First-principles data

Zr8Rh in #139 by r2SCAN+D3(BJ) => unit cell volume 381.2 Å³, number of formula units Z 2